DFT results

| Formula | Symmetry | Theory | Remark | Bulk over shear modulus | Longitudinal sound speed [km/s] | Transverse sound speed [km/s] | Mean sound speed [km/s] | Debye temperature [K] | Minimum lattice thermal conductivity [W/(m K)] |
|---|---|---|---|---|---|---|---|---|---|
| Ti₃NbO₈ | #12 | r2SCAN+U | - | 2.07 | 8.94 | 4.84 | 5.40 | 726 | 2.1 |
| Ca₂Ir₅Si₄ | #69 | DFT (r2SCAN) | metallic, and in good metals electrons carry most of the heat | 2.20 | 4.92 | 2.62 | 2.93 | 337 | 0.85 |
| TiCuAuAl | #216 | DFT (r2SCAN) | metallic, and in good metals electrons carry most of the heat | 4.16 | 4.68 | 1.99 | 2.25 | 272 | 0.79 |
| Ni₁₅PtAl₄ | #123 | DFT (r2SCAN) | metallic, and in good metals electrons carry most of the heat | 2.08 | 6.18 | 3.34 | 3.73 | 497 | 1.4 |
| Sc₃Ni₂IrSn₃ | #189 | DFT (r2SCAN) | metallic, and in good metals electrons carry most of the heat | 2.35 | 4.84 | 2.52 | 2.82 | 319 | 0.79 |
| Cu₆OF₁₁ | #1 | DFT (r2SCAN) | - | 2.71 | 5.33 | 2.65 | 2.97 | 396 | 1.2 |
| Co₃NiAs₄ | #6 | DFT (r2SCAN) | metallic, and in good metals electrons carry most of the heat | 1.98 | 5.55 | 3.05 | 3.40 | 425 | 1.1 |
| K₃Mg₂₀In₁₄ | #221 | DFT (r2SCAN) | metallic, and in good metals electrons carry most of the heat | 1.53 | 4.39 | 2.59 | 2.87 | 292 | 0.62 |
| C₂₆H₂₂MnN₁₂ | #2 | r2SCAN+rVV10 | - | 2.74 | 3.67 | 1.82 | 2.04 | 281 | 0.87 |
| Co2MoAl | P4/mmm | DFT (r2SCAN) | metallic, and in good metals electrons carry most of the heat | 1.41 | 6.40 | 3.87 | 4.28 | 551 | 1.5 |
| BaCuS₃ | #4 | r2SCAN+rVV10 | metallic, and in good metals electrons carry most of the heat | 3.07 | 4.06 | 1.94 | 2.18 | 225 | 0.53 |
| Fe₃Se₄S₂ | #6 | DFT (r2SCAN) | - | 1.22 | 6.52 | 4.07 | 4.49 | 536 | 1.3 |
| Pt₃Cu₇ | #12 | DFT (r2SCAN) | metallic, and in good metals electrons carry most of the heat | 3.22 | 4.53 | 2.12 | 2.39 | 304 | 0.90 |
| Hf₃Zn₇Al₂ | #166 | DFT (r2SCAN) | metallic, and in good metals electrons carry most of the heat | 1.60 | 4.87 | 2.84 | 3.15 | 374 | 0.93 |
| LaRhPdSnSb | #129 | DFT (r2SCAN) | metallic, and in good metals electrons carry most of the heat | 2.83 | 4.26 | 2.09 | 2.35 | 249 | 0.60 |
| Sc₂Ru₅SiB₂ | #127 | DFT (r2SCAN) | metallic, and in good metals electrons carry most of the heat | 2.11 | 6.84 | 3.68 | 4.11 | 524 | 1.4 |
| C₁₄H₁₄CoN₂O₄ | #2 | r2SCAN+rVV10 | - | 2.30 | 4.34 | 2.28 | 2.55 | 359 | 1.1 |
| CrMnPd₆ | #123 | DFT (r2SCAN) | metallic, and in good metals electrons carry most of the heat | 2.75 | 4.82 | 2.39 | 2.68 | 325 | 0.89 |
| Tb₅O₄(SeO₃)₂Cl₃ | #12 | DFT (r2SCAN) | - | 2.18 | 4.11 | 2.19 | 2.45 | 288 | 0.74 |
| VFe2Ni9 | P4/mmm | DFT (r2SCAN) | metallic, and in good metals electrons carry most of the heat | 2.00 | 6.47 | 3.54 | 3.95 | 531 | 1.5 |
| CaRhAlSi₂ | #119 | DFT (r2SCAN) | metallic, and in good metals electrons carry most of the heat | 1.73 | 6.75 | 3.85 | 4.28 | 496 | 1.2 |
| La₂Ni₄Zn₅ | #69 | DFT (r2SCAN) | metallic, and in good metals electrons carry most of the heat | 2.68 | 4.40 | 2.19 | 2.46 | 286 | 0.75 |
| Y4Rh2CuGa | P4/mmm | DFT (r2SCAN) | metallic, and in good metals electrons carry most of the heat | 2.81 | 4.45 | 2.19 | 2.46 | 266 | 0.65 |
| Hf₂Co₄Ga₃ | #12 | DFT (r2SCAN) | metallic, and in good metals electrons carry most of the heat | 2.09 | 4.80 | 2.59 | 2.90 | 358 | 0.96 |